Simulation summary

1. Nb2TiVSi4 (Pmm2): MACE-MPA-0 (machine-learned potential) (remark: doubtful: it relaxed to a cell whose proportions differ from the given one's by over 8%) unit-cell volume 119.5 Å³, number of atoms in the cell 8
2. NbSeF3 (R3m): r2SCAN+D4 unit-cell volume (hexagonal axes) 350.7 Å³, number of formula units Z 3
3. Zr6IrSn2 (P-62m): r2SCAN unit-cell volume 198.3 Å³, number of formula units Z 1, volume per atom 22.03 Å³
4. Mn2IrGe (I-4m2): r2SCAN unit-cell volume 111.8 Å³, number of formula units Z 2
5. NH4Cu(HSeO3)2Cl (Pnma): r2SCAN+U unit-cell volume 788.1 Å³, number of atoms in the cell 68
6. Sr2UCdO6 (Fm-3m): PBEsol unit-cell volume (Z = 4) 616.5 Å³
7. Si2CGe (P3m1): PBEsol unit-cell volume 178.3 Å³, number of atoms in the cell 12
8. Y2Cu2Te (P-6m2): PBEsol unit-cell volume 111.8 Å³, number of formula units Z 1
9. BaTaP2 (R-3m): SCAN+rVV10 unit-cell volume (hexagonal axes, Z = 3) 264.6 Å³
10. Li2AsPSe4 (P1): PET-MAD-S 1.6 (machine-learned potential) unit-cell volume 178.8 Å³, number of atoms in the cell 8, volume per atom 22.35 Å³
11. Hg2MgTe3 (P-3m1): PET-OMat-S (machine-learned potential) unit-cell volume 171.8 Å³, number of formula units Z 1
12. La5Rh2Bi (I4/mcm): r2SCAN unit-cell volume 948.2 Å³, number of formula units Z 4
13. La3SiI5 (P-1): PBEsol unit-cell volume (18 atoms) 712.4 Å³
14. Ta2WTi (F-43m): TPSS unit-cell volume (Z = 4) 269.9 Å³
15. Ni2SiO4 (Pnma): r2SCAN+U unit-cell volume 284.2 Å³, number of formula units Z 4, volume per atom 10.15 Å³
16. ScPtNiGa (P6_3mc): SevenNet-l3i5 (machine-learned potential) unit-cell volume (Z = 2) 127.0 Å³